Formula; Symmetry; Theory; Interstitial electron count per f.u.
tetragonal La-Cu-Al compound LaCuAl6; P4/mmm; r²SCAN; 0.60
hexagonal strontium antimonide Sr5Sb3; P63/mcm; r²SCAN+rVV10; 0.33
Be; P63/mmc; r²SCAN; 1.27
Ho5Tl3; I4/mcm; r²SCAN; 0.15